Calculated properties

Q: What does SevenNet-l3i5 (machine-learned potential) give for tetragonal GaInYZr [No. 99]?
A: The volume of the conventional unit cell is 90.06 Å³ and the number of atoms in the cell is 4.

Task: estimate the r2SCAN meta-GGA result for hexagonal C2Nb4SiSn [No. 187].
Answer: volume of the conventional unit cell 119.2 Å³, number of formula units Z 1 and volume per atom 14.90 Å³

Task: estimate the PW91 result for Ti2Pt2GeSi [P-4m2].
Answer: volume of the conventional unit cell 105.5 Å³ and number of formula units Z 1

Task: estimate the r2SCAN meta-GGA result for orthorhombic BaIrO2 [No. 63].
Answer: volume of the conventional unit cell (16 atoms) 275.9 Å³

Q: What does optB88-vdW give for tetragonal Bi8PdRh2Zn [No. 139]?
A: The volume of the conventional unit cell (24 atoms) is 672.5 Å³.

Q: What does PET-MAD-S 1.6 (machine-learned potential) give for YAlO3 [Pnma]?
A: The volume of the conventional unit cell (20 atoms) is 203.7 Å³.

Q: What does r2SCAN+rVV10 give for triclinic C9H20Cl2O4Ti [No. 2]?
A: The volume of the conventional unit cell is 668.2 Å³ and the number of formula units Z is 2.

Q: What does r2SCAN0 give for rock-salt PbS?
A: The volume of the conventional unit cell is 211.3 Å³ and the number of formula units Z is 4.